Calculations on SrAgAsO$_{4}$ (Cmcm, no. 63) with DFT (r2SCAN) yield a CBM effective mass of 0.38 m0.
Calculations on calcium stannate (R$\bar{3}$, no. 148) (+0.75% shear strain between [0001] and [1-100]) with DFT (r2SCAN) yield a CBM effective mass of 0.38 m0.